[r2SCAN with HSE06 band edges] Ag5SbS4 [Cmc21]: n-type pinning energy below the conduction band minimum = 0.58 eV
[r2SCAN+rVV10 with HSE06 band edges] Ge2SeS [P21/m]: n-type pinning energy below the conduction band minimum = 0.63 eV